Task: estimate the r2SCAN result for Ba2InZrO6 (Fm-3m).
Answer: site moments (O) 0.17 μB

Task: estimate the BLYP result for Mg4Zn3O7 (R-3m, #166) (R-3m order with 14% unlike pairs).
Answer: theoretical band gap 1.89 eV

Q: What does r2SCAN give for YMg14Cu (Amm2, #38)?
A: The resistivity times mean free path along worst axis is 31.2 ×10⁻¹⁶ Ω m².

Q: What does SCAN+rVV10 give for SrPdAg4 (F-43m, #216)?
A: The density of states within about 0.4 eV of the Fermi level is 0.283 states/eV per atom.

Task: estimate the HSE06 result for a Zn_Ge center in diamond-cubic Ge (Fd-3m, #227) (remark: shallow levels aren't counted).
Answer: only stable charge -2 e

Task: estimate the r2SCAN+rVV10 result for K2Pb2TeSe2 (C2/m, #12).
Answer: field gradient Vzz (Te) 30.3 ×10²¹ V/m², field gradient's asymmetry (Te) 0.11, field gradient Vzz (Se) 7.71 ×10²¹ V/m² and field gradient's asymmetry (Se) 0.09

Q: What does r2SCAN+rVV10 give for TiVO4(NO3) (P21/m, #11)?
A: The volume is 13.2 Å³ per atom.

Task: estimate the PBEsol+DMFT result for BaCoS2O8 (C2/m).
Answer: largest lasting moment of a d shell in the paramagnet 2.883 μB and largest instantaneous moment of a d shell 2.904 μB

Q: What does rVV10 give for C18H16N2O4 (P-1, #2) (at 3 GPa) (remark: doubtful)?
A: The hole mass (harmonic mean over directions) is 4.092 m_e.

Q: What does r2SCAN+rVV10 give for CaLa4Se5 (I4/m, #87)?
A: The shear modulus is 36.3 GPa, the Young's modulus is 93.0 GPa, the Poisson ratio is 0.28, the density is 5.95 g/cm³, the hydrostatic bulk modulus is 71.2 GPa and the universal anisotropy index is 2.5.

Q: What does r2SCAN give for Ta2W2Ru (I4/mmm)?
A: The theoretical band gap with spin-orbit coupling is 0.00 eV.

Q: What does r2SCAN give for Ti3TaC4 (Cmmm, #65)?
A: The states at Fermi level with spin-orbit coupling is 0.21 per eV per atom and the cohesive energy with spin-orbit coupling is 7.45 eV/atom.

Q: What does r2SCAN+rVV10 shifted to the HSE06 gap give for C12H11Cl2HgNO3 (P-1, #2)?
A: The refractive index at long wavelengths is 1.84, the electronic permittivity is 3.38, the refractive index at 589 nm is 1.90, the birefringence at long wavelengths is 0.294, the birefringence at 589 nm is 0.345 and the Abbe number is 18.

Task: estimate the r2SCAN result for Pb(IO3)2 (P21/c, #14).
Answer: hole mass (at 6° from the normal to the ab plane) 2.8 m_e, hole mass (along b) 2.8 m_e and hole mass (at 6° from a) 4.6 m_e

Task: estimate the HSE06 result for Zr3TaSi2 (P-3m1) (remark: doubtful: it includes the strain energy of another functional's geometry).
Answer: formation energy -0.56 eV per atom

Task: estimate the PBEsol result for ZrMoGa3 (Pc, #7).
Answer: density 8.22 g/cm³ and states at Fermi level 0.50 per eV per atom

Task: estimate the r2SCAN+rVV10 result for MgCd2Sb2 (P-3m1, #164).
Answer: formation energy -0.19 eV per atom

Q: What does r2SCAN give for SrZrTeO6 (P-31c) (at 300 K)?
A: The lattice thermal conductivity (a) is 5.8 W/(m K), the lattice thermal conductivity (b) is 5.8 W/(m K) and the lattice thermal conductivity (c) is 3.2 W/(m K).

Task: estimate the r2SCAN with HSE06 band edges result for a V_Al center in AgCuAl2S4 (I-42m, #121).
Answer: transition level above valence band (-2/-3) 1.88 eV and transition level below conduction band (-2/-3) 0.69 eV

Q: What does r2SCAN give for Sr2RhPd3As4 (P-4m2, #115)?
A: The volume is 19.7 Å³ per atom.

Q: What does r2SCAN shifted to the HSE06 gap give for SrTe3O8 (C2/c, #15)?
A: The refractive index at long wavelengths is 2.04, the electronic permittivity is 4.15, the refractive index at 589 nm is 2.10, the birefringence at long wavelengths is 0.137, the birefringence at 589 nm is 0.158 and the Abbe number is 24.

Q: What does r2SCAN give for Mn3Ru (Cmcm)?
A: The nearest neighbours (Mn–Mn) is 2.58 Å and the nearest neighbours (Mn–Ru) is 2.61 Å.

Q: What does r2SCAN give for LaBiO4 (P21/c) (at 600 K)?
A: The lattice thermal conductivity within one 100 nm grain (a) is 1.3 W/(m K), the lattice thermal conductivity within one 100 nm grain (b) is 1.9 W/(m K) and the lattice thermal conductivity within one 100 nm grain (c) is 2.0 W/(m K).

Task: estimate the r2SCAN+rVV10 result for PbOsF7 (P-1, #2).
Answer: Curie Weiss temperature -7.4 K

Q: What does HSE06 give for Sr5Al2Si2N8 (Pbcn)?
A: The theoretical band gap is 3.72 eV.

Task: estimate the r2SCAN result for Ru4RhPt4 (I4/mmm).
Answer: mean Bader charge (Ru) 0.30 e, mean Bader charge (Rh) 0.09 e and mean Bader charge (Pt) -0.33 e

Q: What does r2SCAN give for Nd3MnAlS7 (P63, #173) (at 300 K)?
A: The frequency below which heat is carried (50%) is 36 cm-1 and the frequency below which heat is carried (90%) is 76 cm-1.

Q: What does r2SCAN give for CaLaRh4Ge4 (P4/mmm, #123)?
A: The density of states within about 0.2 eV of the Fermi level is 0.418 states/eV per atom.

Q: What does r2SCAN+rVV10 with HSE06 band edges give for CuNbO3(110) grown on indium antimonide (100)?
A: The valence offset (film less substrate) is -2.04 eV and the conduction offset (film less substrate) is 0.110 eV.

Task: estimate the HSE06 result for LaPtNi4 (Cmmm).
Answer: magnetic moment 0.44 μB per atom

Q: What does r2SCAN give for Ag3Cu3P2S8 (P1, #1)?
A: The powder d is 15.6 pm/V, the largest d with pump and harmonic polarised alike is 25.9 pm/V and the Miller ratio is 0.057 pm/V.

Q: What does r2SCAN give for MnRh2Ga3 (P4/mmm)?
A: The formation energy is -0.53 eV per atom.